First-principles data

## amorphous Ge35Sb7Te31.9S26.1
HSE06 results
remark: a learned potential made the glass
theoretical E_gap (excl. tail states): 1.577 eV